Calculated properties

crystal; symmetry; functional; result
LaFeGe3; I4mm; r2SCAN meta-GGA; "unit cell volume 192.3 Å³; number of atoms in the cell 10; volume per atom 19.23 Å³"
SrCu2Zn; R-3m; DFT (PBEsol); "volume of the conventional unit cell (hexagonal axes) 240.6 Å³; number of atoms in the cell 12"
Ga4AlN5; I-4m2; r²SCAN+rVV10; "volume of the unit cell 222.4 Å³; number of atoms in the cell 20"
CaCO3; P6322; r2SCAN meta-GGA; "volume of the unit cell 124.2 Å³; number of atoms in the cell 10; volume per atom 12.42 Å³"